A randomly substituted solid solution of GaₓAl₁₋ₓAs (x = 0.491) (space group F4̄3m) was studied in r²SCAN, where its mixing energy equals 3.3 meV/atom, its interaction parameter Ω equals 0.026 eV per shared site, its D_calc equals 4.47 g/cc and its excess volume relative to Vegard's law equals 0.0 %.
A randomly substituted solid solution of CaₓSr₁₋ₓRh₂Ge₂ (x = 0.75) (space group I4/mmm) was studied in r²SCAN, where its mixing energy equals 2.9 meV/atom, its interaction parameter Ω equals 0.078 eV per shared site, its D_calc equals 7.38 g/cc and its excess volume relative to Vegard's law equals -0.1 %.